Simulation summary

crystal  space group  theory  ΔE_hull [meV/atom]  cohesive energy Ec [eV/atom]  density of states at the Fermi level [per eV per atom]  bare electronic specific heat coefficient γ [mJ/(mol K²)]  ρ_calc [g/cm^3]
La3GaO  C2/m  r2SCAN+rVV10  69  5.20  0.42  4.95  5.75